First-principles data

formula  symmetry  theory  remark  total spin moment [μB per formula unit]
triclinic NaFeGe₃O₈  P-1, triclinic  PBE+U  -  0.00
FeNi2  Cmcm  HISS  -  4.73
triclinic TlMnSbO₅  P1, triclinic  r2SCAN+U  -  0.00
WVS2Se2  P-6m2  HSE06+D3(BJ)  -  1.00
beta-calcium nitride  -  r²SCAN  -  0.00
orthorhombic BiIrTe  Pca2₁, orthorhombic  rev-vdW-DF2  -  0.00
orthorhombic MnScAlS₄  Imma, orthorhombic  r²SCAN  -  0.00
rhombohedral Nd₅Se₂S₂  R-3m, rhombohedral  r²SCAN  4f moments left out; the magnetic order is undecided  0.00